InGaSiTeSe (P3m1) | r2SCAN | volume of the unit cell: 288.4 Å³ | number of atoms in the cell: 10
hexagonal Al<sub>2</sub>Zr (P6/mmm) | PBEsol | volume of the unit cell: 53.01 Å³ | number of atoms in the cell: 3
rock-salt VN (Fm-3m) | r2SCAN | volume of the unit cell (Z = 4): 69.69 Å³
LaOs3IrSb12 (R-3) | r2SCAN | volume of the unit cell (hexagonal axes, 51 atoms): 1230 Å³
In5P3As2 (I-4m2) | GFN1-xTB (tight binding) | volume of the unit cell: 542.5 Å³ | number of formula units Z: 2
Li2TiV3O8 (R-3m) | r2SCAN | volume of the unit cell (hexagonal axes, Z = 3): 423.4 Å³
TaW2Mo5 (P4/mmm) | EAM (force field) | volume of the unit cell (Z = 2): 256.0 Å³
Sc4C2SbP (P-6m2) | PET-OMat-S (machine-learned potential) | volume of the unit cell: 135.9 Å³ | number of formula units Z: 1 | volume per atom: 16.98 Å³
cubic Ni<sub>2</sub>Sc (Fd-3m) | AM05 | volume of the unit cell (24 atoms): 314.3 Å³ | volume per atom: 13.10 Å³
tetragonal Ag<sub>12</sub>Ga<sub>3</sub>Sn (P4/mmm) | r2SCAN | volume of the unit cell: 278.8 Å³ | number of formula units Z: 1
trigonal FGaK<sub>2</sub>O<sub>2</sub> (P-3m1) | PBE0 | volume of the unit cell (Z = 1): 81.63 Å³
L12 FePd<sub>3</sub> | MS2 | volume of the unit cell: 56.48 Å³ | number of atoms in the cell: 4